Compound  Symmetry  Method  Conventional cell volume [Å³]  Number of atoms in the cell
TiTl₂S₄  Pbca  r2SCAN  1387  56
Pb₃Si  P3m1  PBEsol  139.4  4